Calculated properties

We ran BEEF-vdW on a two-dimensional structure of SnAsSe₃ (2L, θ = 180°, Se aligned over a deeper Se atom) and found that its vacuum work function is 5.45 eV.
When orthorhombic V₁₂Ga₃Sb [Pmmm] is calculated with r2SCAN meta-GGA, the total magnetic moment per atom is 0.00 Bohr magnetons per atom.
When monoclinic Fe₂O₂(TeO₃) [P2₁/c] is calculated with r2SCAN meta-GGA, the mean-field critical temperature is 711 K, the θ_CW is -787 K, the bandwidth of the spin-wave dispersion is 93 meV and the slowest spin-wave velocity v_sw is 11 km/s.
When an orthorhombic PtSi(101)/cubic ZrRu(110) junction is calculated with r2SCAN+rVV10, the work of separation (WoS) is 3.76 J/m², the shortest interatomic distance across the interface is 2.40 angstrom and the contact potential difference (CPD) is 0.84 eV.
When tetragonal Ba₂Mn₂OSe₂F₂ [I4/mmm] is calculated with r2SCAN meta-GGA, the slope of ω(P) for the highest-energy phonon is 9.9 cm-1/GPa, the γ_i of the highest-frequency mode is 1.72, the minimum mode Grüneisen parameter for frequencies at or above 50 cm-1 is 0.11 and the B is 62 GPa.
When monoclinic SrPt₂Sn₂ [C2/m] is calculated with r2SCAN meta-GGA, the average QTAIM atomic volume of Sr is 19.7 Å^3, the average QTAIM atomic volume of Pt is 26.4 Å^3 and the average QTAIM atomic volume of Sn is 23.8 Å^3.
When cryolite-type Na₃CrF₆ is calculated with r2SCAN+U and HSE06, the static k value is 6.4.
When orthorhombic In₅GaSb₆ [C222] (under biaxial strain of +1% in the (010) plane) is calculated with rMS-RPBEl, the elastic strain energy is 1.125 meV per atom and the mean in-plane stress (negative in compression) is 0.590 GPa.